Computed values

r²SCAN predicts that interstitial Ni (Ni_i) in Ge5Si11 (P1, no. 1) has a binding energy for single-Ni insertion of -0.70 eV, a relaxation volume of one Ni interstitial of 4.9 Å3 and a change in total cell magnetisation on addition of one nickel atom of 0.00 μB.

r²SCAN predicts that interstitial Ni in Ti4N3 (R-3m) has a binding energy for single-Ni insertion of -2.18 eV, a relaxation volume of one Ni interstitial of 13.4 Å3 and a change in total cell magnetisation on addition of one nickel atom of 0.00 μB.